DFT results

| Formula | Space group | Theory | Remark | Result |
|---|---|---|---|---|
| AuPt | #194 | PET-MAD-S 1.6 (machine-learned potential) | - | conventional cell volume 65.64 Å³; number of formula units Z 2 |
| CaSr3S4 | #65 | DFT-PBEsol | - | conventional cell volume 408.3 Å³; number of formula units Z 2; volume per atom 25.52 Å³ |
| hexagonal rubidium antimonide | #194 | DFT-PBE | - | conventional cell volume 405.4 Å³; number of atoms in the cell 8 |
| Co3MnSe4 | I-42m | r2SCAN+rVV10 | - | conventional cell volume 346.6 Å³; number of formula units Z 2; volume per atom 21.66 Å³ |
| NaH3SeO5 | #9 | r2SCAN+D4 | - | conventional cell volume 452.6 Å³; number of atoms in the cell 40; volume per atom 11.31 Å³ |
| germanium nitride | #220 | DFT-r2SCAN | - | conventional cell volume (28 atoms) 315.3 Å³ |
| Al5GaLa2 | #38 | PET-MAD-S 1.6 (machine-learned potential) | - | conventional cell volume 356.6 Å³; number of formula units Z 2 |
| Ru2ReSi | #225 | DFT-PBE | - | conventional cell volume 222.5 Å³; number of atoms in the cell 16 |
| Zn2NiAg | #123 | SOGGA | - | conventional cell volume (4 atoms) 52.71 Å³ |
| D022 VPt3 | I4/mmm | BEEF-vdW | - | conventional cell volume (8 atoms) 121.9 Å³ |
| Al2Ca3Si2 | #71 | MACE-MPA-0 (machine-learned potential) | - | conventional cell volume (14 atoms) 340.9 Å³ |
| Mg2Ca | #194 | MACE-MPA-0 (a learned potential that was trained on PBE), at its own relaxed structure and not DFT's | - | conventional cell volume 340.6 Å³; number of atoms in the cell 12 |
| YAu2Ga3 | P6/mmm | DFT-PBEsol | - | conventional cell volume 110.6 Å³; number of formula units Z 1 |
| boron trioxide | #9 | DFT-HSE06 | - | conventional cell volume (Z = 16) 980.8 Å³ |
| Cu2CaSe2 | #164 | DFT-HSE06 | - | conventional cell volume 99.66 Å³; number of formula units Z 1 |
| SnTiSr2O6 | #25 | rigid-ion Morse (force field) | doubtful | conventional cell volume 127.8 Å³; number of atoms in the cell 10; volume per atom 12.78 Å³ |